compound, space group, theory, E_f [eV atom⁻¹]
monoclinic Ca₈NiAu₂, C2/m, r2SCAN meta-GGA, -0.34
1T-TaTe₂, P-3m1, r2SCAN+rVV10, -0.39
orthorhombic SnGe₂SeTe₂, Immm, r2SCAN meta-GGA, -0.11
monoclinic CaCu₃Mn₂Ru₂O₁₂, C2/m, r2SCAN+U, -1.56